With r2SCAN meta-GGA, we obtain for tetragonal MgTi₄Co₅ (#123) a shear modulus of 85.9 GPa and a Young's modulus of 211 GPa.
Calculations on In4SnSe8 (P-4) with r²SCAN+rVV10 yield a shear modulus of 15 GPa and a Young's modulus of 38 GPa.
Calculations on orthorhombic Y₆Co₂Al (#71) with r2SCAN meta-GGA yield a shear modulus of 31.8 GPa, a Young's modulus of 79.5 GPa, a Poisson ratio of 0.25, a density of 4.97 g/cm³, a hydrostatic bulk modulus of 53.2 GPa and a universal anisotropy index of 0.03.
Calculations on tetragonal Mg₁₀Ni₃Pt₂₇ (#87) with r2SCAN meta-GGA yield a shear modulus of 82 GPa and a Young's modulus of 215 GPa.